SnMn2S6 (tin manganese sulfide) [P-3m1]; rVV10; bulk modulus: 39 GPa
rock-salt ThSe(100)/hexagonal CdSe(10-10) junction; r2SCAN+rVV10; shortest distance across: 2.92 Å; interface dipole: -2.15 eV
RbAg2CrCl8 (rubidium silver chromium chloride) [P-1]; r2SCAN+U+rVV10; mean electron mass: 12.00 m_e
Cd2Hg2ZnS5 [I-4m2], -0.5% biaxial strain in the (001) plane; HSE; calculated smallest direct gap: 1.476 eV; energy relative to the unstrained cell: 0.215 meV/atom; mean in-plane stress, positive in tension: -0.283 GPa
Na2CN2 [C2/m]; HSE; calculated least direct gap: 4.73 eV
LiAgPb2S3 (lithium silver lead sulfide) [Cm]; HSE12s+SOC; volume: 24 Å³/atom
Ti-Sn compound Ti5Sn [Cmmm]; r²SCAN; states at the Fermi level per eV per atom of its element (Ti 3d): 0.64; states at the Fermi level per eV per atom of its element (Sn 5s): 0.006; states at the Fermi level per eV per atom of its element (Sn 5p): 0.099
SrLaAu2Ge2 (strontium lanthanum gold germanide) [Imm2]; r²SCAN; field gradient Vzz (Sr): -1.96 ×10²¹ V/m²; field gradient's asymmetry (Sr): 0.38; quadrupole coupling size (Sr): 14.4 MHz; highest NQR line (Sr): 2.38 MHz; field gradient Vzz (La): -4.46 ×10²¹ V/m²; field gradient's asymmetry (La): 0.12
monoclinic gallium oxide, Nb_Ga defect, on the 4i (0.34, 0, 0.19) site; r2SCAN with HSE06 band edges (remark: further charges may be stable); zero phonon line (hole capture at charge +1): 2.97 eV
silicon (Si); r²SCAN; energy above hull: 0.0 meV/atom; cohesive energy: 4.67 eV/atom; density: 2.31 g/cm³; vs measured: cohesive energy 109 kcal/mol, or 4.73 eV per atom (298 K), density 2328 kg/m³ (diamond, 298 K)
tetragonal perovskite barium titanate, Al_Ti defect; HSE (remark: By its imaginary polar vibration the perfect crystal would distort at 0 K, and these numbers are for the undistorted form); transition level above valence band (+1/-1): 0.66 eV; transition level below conduction band (+1/-1): 2.70 eV
VRh3Ge2 [Imma]; r²SCAN; volume: 14 Å³/atom
Zr3O (zirconium oxide) [R32], (11-26)-oriented surface; LDA; surface energy: 2.0 J/m2
In2S3 [Cmc21], electrons; r2SCAN + spin-orbit coupling; highest power factor over relaxation time (300 K): 1.7 ×10¹⁰ W/(m K² s); highest power factor over relaxation time (600 K): 4.5 ×10¹⁰ W/(m K² s); highest power factor over relaxation time (900 K): 7.4 ×10¹⁰ W/(m K² s)
ordered Hf0.5Zr0.5O2 [Pc], Sr_Hf–F_O pair, chemically ordered alloy; HSE; binding energy (positive if they attract) (F_O(+1) + Sr_Hf(-2) → F_O–Sr_Hf(-1)): 0.77 eV; binding energy (positive if they attract) (F_O(-1) + Sr_Hf(-2) → F_O–Sr_Hf(-3)): 0.41 eV
Zr-In-Sn compound Zr9In2Sn [P4/mmm]; r²SCAN; resistivity times mean free path along worst axis: 19.8 ×10⁻¹⁶ Ω m²
Pd-Ag-Au compound Pd3Ag6Au2 [P-1]; r²SCAN; mean Bader charge (Pd): -0.13 e; mean Bader charge (Ag): 0.14 e; mean Bader charge (Au): -0.22 e
NaGaGeSe4 [I-4]; r²SCAN; volume: 27 Å³/atom
Sr-Zn-Bi compound Sr5Zn2Bi [I4/mcm]; r²SCAN; field gradient Vzz (Zn): 1.95 ×10²¹ V/m²; field gradient's asymmetry (Zn): 0.11; quadrupole coupling size (Zn): 5.76 MHz; highest NQR line (Zn): 1.72 MHz; field gradient Vzz (Bi): 14.1 ×10²¹ V/m²; field gradient's asymmetry (Bi): 0.00
CsCoRhCl6 (cesium cobalt rhodium chloride) [C2]; r2SCAN+U+rVV10; energy above hull: 45 meV/atom; density: 3.25 g/cm³
Cs2CdSnF6 [P4/mmm]; r2SCAN shifted to the HSE06 gap; refractive index at long wavelengths: 1.73; electronic permittivity: 2.98; refractive index at 589 nm: 1.78; birefringence at long wavelengths: 0.014; birefringence at 589 nm: 0.025; onset of direct absorption at 1 per μm: 3.30 eV
Mg3V2O8 [R-3m], self-trapped hole; r²SCAN; trapping energy: 0.52 eV; level above valence band: 1.69 eV; distortion energy: 1.17 eV
CuSn6Sb2 (copper tin antimonide) [P-62m]; r²SCAN; density: 7.160 g/cm³; mean distance to the nearest neighbour: 2.937 Å; lattice constant a: 8.042 Å; lattice constant c: 4.221 Å; mean distance from the Sn site to its first shell of neighbours: 3.288 Å
RaIn2Br6 (radium indium bromide) [R3]; rVV10 (remark: without LO-TO splitting); top optical phonon: 209 cm-1
NaAgMgSnS4 [I-4]; GGA-PBEsol; calculated smallest direct gap: 1.132 eV
diboron tetrafluoride (B2F4) [P21/c]; r2SCAN+rVV10; electrons per atom (filled shells, B 2p): 1.2; band centre from the valence band top (filled shells, B 2p): -4.07 eV; electrons per atom (filled shells, F 2p): 5.5; band centre from the valence band top (filled shells, F 2p): -3.99 eV
TlAgPuS3 (thallium silver plutonium sulfide) [Cmcm]; r²SCAN; sizes of spin moments (with spin-orbit coupling, Pu): 3.90 μB; net spin moment (with spin-orbit coupling): 3.86 μB per formula unit
NiMn2O6 (nickel manganese oxide) [P-31m], at T = 300 K; r2SCAN+U; median free path (heat carriers): 35 nm; median speed (heat carriers): 3.9 km/s; median lifetime (heat carriers): 7.7 ps
C14H16MnN2O6 [P21/c]; r2SCAN+rVV10; elastic constant (C11): 40.5 GPa; elastic constant (C12): 15.7 GPa; elastic constant (C13): 25.2 GPa; elastic constant (C22): 20.6 GPa; elastic constant (C23): 16.8 GPa; elastic constant (C33): 35.2 GPa
GeTa2O6 [C2/c]; DD-r2SCANH with spin-orbit coupling; calculated band gap: 3.8 eV
Ca-In-Bi compound Ca2In4Bi3 [C2/m]; r2SCAN+rVV10; permittivity at 633 nm (ε1): -15; permittivity at 633 nm (ε2): 27
tetragonal Pt3Ge(112)/orthorhombic MoO3(100) junction; r2SCAN+rVV10 (remark: this method failed a lab check: work of separation); work of separation: 0.665 J/m²